DFT results

Compound	Functional	m_spin(Yb) [Bohr magnetons]
CdS4Yb2 thiospinel	optB88-vdW	0.46